Calculated properties

r2SCAN meta-GGA gives monoclinic NiCu4Au (C2/m, no. 12) an abs. cross section per particle volume (small sphere in water, 400–700 nm) of 20 μm²/μm³ and an abs. cross section per particle volume (small sphere in water, 700–1350 nm) of 4.1 μm²/μm³.

r2SCAN meta-GGA predicts that triclinic YMo6Se4S4 (P1, no. 1) has an Y-site Vzz of -9.29 ×10²¹ V/m² and a quadrupole asymmetry parameter for yttrium of 0.32.

HSE06 hybrid DFT gives MnSbTe (P3m1) a theoretical E_gap of 0.00 eV.

r2SCAN meta-GGA predicts that monoclinic ScHf4Ti (C2, no. 5) has a modulus of rigidity of 58.2 GPa, a modulus of elasticity in tension of 146 GPa, a Poisson's coefficient ν of 0.26, a mass density of 10.3 g/cc, a B of 99.6 GPa and an A^U of 0.00.

r2SCAN meta-GGA predicts that YSc2N3 (P-3m1) has an average Bader volume of Y of 12.3 Å3, an average Bader volume of Sc of 9.0 Å3 and an average Bader volume of N of 14.8 Å3.

DFT (PBEsol) gives Cd2HgZnSe4 (Cm) (+0.8% biaxial strain in the (001) plane) a lowest q = 0 optical phonon frequency ν_opt (minus sign if imaginary) of 25.29 1/cm.

DFT (PBEsol) gives Va_Ta^0 (site 2 of 3) in orthorhombic Ta3Mo (Pmma, no. 51) (supercell of 32 atoms, under molybdenum-rich conditions) a ΔEf of 3.36 eV.

r²SCAN with HSE06 band edges gives Pb_Si in c-Si (growth conditions most conducive to defect formation) a charge-state +1 formation energy (EF at the VB maximum) of 1.46 eV and a charge-state 0 formation energy (EF at the VB maximum) of 1.37 eV.